tungsten iron germanide WFe₃Ge₄ (R3); r²SCAN+rVV10; unit cell volume (hexagonal axes): 331.2 Å³; number of formula units Z: 3; volume per atom: 13.80 Å³
In₄PAs₂Sb (P4̄m2); PET-OMAD-S (machine-learned potential); unit cell volume: 231.8 Å³; number of formula units Z: 1; volume per atom: 28.98 Å³
actinium hafnium titanium oxide Ac₂HfTiO₆ (P2₁/c); r2SCAN meta-GGA; unit cell volume: 281.4 Å³; number of formula units Z: 2; volume per atom: 14.07 Å³
intermetallic W₃Ni₂ (C2/m); SevenNet-l3i5 (machine-learned potential); unit cell volume: 140.3 Å³; number of atoms in the cell: 10